First-principles data

Q: What does rVV10 give for NaVSi2O6 pyroxene?
A: The formation energy is -2.67 eV/atom.

Task: estimate the r2SCAN+rVV10 result for rhombohedral K3Ce3CrS8 [#166].
Answer: formation energy -1.84 eV/atom